Q: What does HSE06 with spin-orbit coupling give for PbCsH₃ [Pm3̄m, no. 221]?
A: The offset of the lowest direct bandgap above the fundamental bandgap (HSE06 hybrid functional with spin–orbit interaction) is 0.04 eV, the SOC-induced band gap narrowing (HSE06) is -0.27 eV and the HSE06 band gap without SOC is 0.00 eV.

Task: estimate the HSE06 with spin-orbit coupling result for beta-HgS [F-43m].
Answer: offset of the lowest direct bandgap above the fundamental bandgap (HSE06 hybrid functional with spin–orbit interaction) 0.00 eV and SOC-induced band gap narrowing (HSE06) 0.05 eV